Calculated properties

tetragonal K4OI2 in I4/mmm, No. 139, element: K / PBEsol, harmonic / wavenumber of the softest Γ-point optical mode from DFT-PBEsol (negative when imaginary) 41 cm⁻¹ / PBEsol wavenumber of the highest mode at q = 0 with no LO-TO correction 280 cm⁻¹ / PBEsol frequency of the softest cell-doubling mode (negative values denote imaginary modes) 15 cm⁻¹ / most negative phonon frequency (PBEsol, 0 if no imaginary modes) 0 cm⁻¹ / ω_max (PBEsol phonons) 325 cm⁻¹ / average phonon frequency (PBEsol) 111 cm⁻¹
orthorhombic Cs2CuSb in Cmcm, No. 63, element: Cu / PBEsol, harmonic / wavenumber of the softest Γ-point optical mode from DFT-PBEsol (negative when imaginary) 33 cm⁻¹ / PBEsol wavenumber of the highest mode at q = 0 with no LO-TO correction 245 cm⁻¹ / PBEsol frequency of the softest cell-doubling mode (negative values denote imaginary modes) 14 cm⁻¹ / most negative phonon frequency (PBEsol, 0 if no imaginary modes) 0 cm⁻¹ / ω_max (PBEsol phonons) 248 cm⁻¹ / average phonon frequency (PBEsol) 75 cm⁻¹
tetragonal K4Au2O in I4/mmm, No. 139, element: K / PBEsol, harmonic / wavenumber of the softest Γ-point optical mode from DFT-PBEsol (negative when imaginary) 29 cm⁻¹ / PBEsol wavenumber of the highest mode at q = 0 with no LO-TO correction 265 cm⁻¹ / PBEsol frequency of the softest cell-doubling mode (negative values denote imaginary modes) 11 cm⁻¹ / most negative phonon frequency (PBEsol, 0 if no imaginary modes) 0 cm⁻¹ / ω_max (PBEsol phonons) 308 cm⁻¹ / average phonon frequency (PBEsol) 105 cm⁻¹